* CaMnRhP2 (space group I-4m2, no. 119), uniaxial strain ∥ [100]: +0.5%: PBEsol+DMFT electronic heat capacity coefficient γ 6.265 mJ/(mol K²)
* Ti6WCo5 (space group Immm, no. 71): PBEsol+DMFT electronic heat capacity coefficient γ 40.91 mJ/(mol K²)
* mu-Nb6Co7 (space group R-3m), -2% uniaxial strain along [0001]: PBEsol+DMFT electronic heat capacity coefficient γ 54.03 mJ/(mol K²)
* TaRhAuZn (space group I-4m2, no. 119): PBEsol+DMFT electronic heat capacity coefficient γ 10.052 mJ/(mol K²)
* Pd9Ni2S (space group P4/mmm, no. 123): PBEsol+DMFT electronic heat capacity coefficient γ 49.08 mJ/(mol K²)
* Co2NiAl (space group P4/mmm, no. 123): PBEsol+DMFT electronic heat capacity coefficient γ 54.92 mJ/(mol K²)
* CuAsTe (space group Pmn2_1, no. 31): PBEsol+DMFT electronic heat capacity coefficient γ 2.670 mJ/(mol K²)
* PtNi5 (space group P2/m, no. 10): PBEsol+DMFT electronic heat capacity coefficient γ 87.36 mJ/(mol K²)